DFT results

[GGA-PBEsol] Ti2W3Mo5Re4 in P4/mmm: ρλ product = 11.0 10⁻¹⁶ Ω m², resistivity × electron MFP, best axis = 9.7 10⁻¹⁶ Ω m², ρ × λ (worst-case axis) = 14.8 10⁻¹⁶ Ω m², current spin polarization P (majority minus minority) = 0.00 %
[r²SCAN] tetragonal Ca2YIr4Ge4 in #121: ρλ product = 32.9 10⁻¹⁶ Ω m², resistivity × electron MFP, best axis = 29.9 10⁻¹⁶ Ω m², ρ × λ (worst-case axis) = 40.8 10⁻¹⁶ Ω m², current spin polarization P (majority minus minority) = 0.00 %